Simulation summary

monoclinic C8CuHf10S4 (space group P2/m), (102) face, slab: large
functional: r²SCAN
fluorine adsorption energy calculated with the r²SCAN functional: -1.20 eV